DFT results

Calculations on Cs4CdPb3Br12 [Im-3m] with PET-OMat-S+D3(BJ) (machine-learned potential) yield a unit-cell volume (Z = 2) of 1586 Å³.

Calculations on monoclinic MnAu2F8 [P2_1/c, no. 14] with r2SCAN+U yield a unit cell volume of 324.3 Å³, a number of formula units Z of 2 and a volume per atom of 14.74 Å³.

With HSE06, we obtain for hexagonal K2AgAuTe2 [P-6m2, no. 187] a unit cell volume of 193.4 Å³ and a number of atoms in the cell of 6.

Calculations on trigonal SrBi2O6 [P-31m, no. 162] with BLYP yield a cell volume V of 155.3 Å³ and a number of formula units Z of 1.